DFT results

- In₄SnC₂Se [P-6m2, #187]: DFT (PBEsol) volume of the conventional unit cell (Z = 1) 148.7 Å³
- γ-AgI: r2SCAN meta-GGA volume of the conventional unit cell (Z = 4) 284.4 Å³
- NaSe [R3m, #160]: r2SCAN meta-GGA volume of the conventional unit cell (hexagonal axes, 12 atoms) 306.2 Å³, volume per atom 25.52 Å³
- MnTe2O5 [P42/nbc]: r²SCAN+U volume of the conventional unit cell (Z = 8) 1007 Å³
- wurtzite ZnO: Tersoff (force field) volume of the conventional unit cell 47.17 Å³, number of formula units Z 2, volume per atom 11.79 Å³
- Sr₂AuSb [Fm-3m, #225]: optB86b-vdW volume of the conventional unit cell (16 atoms) 478.5 Å³
- TiSnS₄ [Imma, #74]: PET-OMat-S+D3(BJ) (machine-learned potential) volume of the conventional unit cell (Z = 4) 504.8 Å³
- GaAl₂PAs₂ [Cm, #8]: r2SCAN meta-GGA volume of the conventional unit cell 264.2 Å³, number of atoms in the cell 12, volume per atom 22.01 Å³